Computed values

Compound  Space group  Functional  Result
Al2In3Te6Y  C2/m, no. 12  PBEsol  conventional cell volume (Z = 2) 696.1 Å³; volume per atom 29.01 Å³
orthorhombic tridymite (silicon dioxide)  C2221, no. 20  Tersoff (force field)  unit cell volume 377.0 Å³; number of formula units Z 8; volume per atom 15.71 Å³
Cs2NaInF6  Fm-3m  LDA  conventional cell volume (Z = 4) 652.5 Å³
GeP2Se3Y6  C2/m, no. 12  r2SCAN  cell volume V 575.0 Å³; number of formula units Z 2
B4Ti3  Immm, no. 71  HSE03  unit cell volume 133.9 Å³; number of atoms in the cell 14
HgCd4Te5  R3m  HSE06+D3  cell volume V (hexagonal axes) 1005 Å³; number of atoms in the cell 30
Pb2LaNbO6  Fm-3m  PBE  cell volume V (Z = 4) 656.3 Å³
zinc-blende CdSe  F-43m  r2SCAN  unit cell volume 229.9 Å³; number of formula units Z 4
barium metaniobate  C2/m, no. 12  MACE-MPA-0 (machine-learned potential)  volume of the conventional unit cell (18 atoms) 294.6 Å³
RhTa5  P4/mmm, no. 123  r2SCAN  unit cell volume 103.5 Å³; number of formula units Z 1
Ca2LaO6Ru  Pc, no. 7  r2SCAN  unit cell volume (Z = 2) 264.6 Å³
Ag7AuGe2Sb  Cm  PET-OMAD-S (machine-learned potential)  unit cell volume 385.9 Å³; number of atoms in the cell 22; volume per atom 17.54 Å³